DFT results

## ZrWC<sub>2</sub> (P-6m2, hexagonal)
PET-OMat-S (machine-learned potential) results
conventional cell volume (Z = 1): 45.93 Å³

## ThRu<sub>2</sub>Si<sub>2</sub> (I4/mmm, tetragonal)
r2SCAN results
conventional cell volume: 172.6 Å³
number of formula units Z: 2
volume per atom: 17.26 Å³

## Zn<sub>2</sub>TeCl<sub>2</sub> (I-4m2, tetragonal)
r²SCAN+rVV10 results
conventional cell volume: 253.4 Å³
number of atoms in the cell: 10

## beta-MoGe2 (I4/mmm)
PBEsol results
conventional cell volume (Z = 2): 89.01 Å³